{"formula": "monoclinic SnTiO₃", "sg": "P2₁/m", "xc": "PBEsol", "v_t (polycrystal) [km s⁻¹]": 2.335, "Θ_D (elastic) [K]": 318.8}
{"formula": "monoclinic Cs₄Rb₂Zn₂O₅", "sg": "Cm", "xc": "r2SCAN", "hole mass along an axis tilted 7° from [101] [m₀]": 3.5, "hole effective mass along the b axis [m₀]": 14, "hole mass along an axis tilted 9° from [101̄] [m₀]": 49}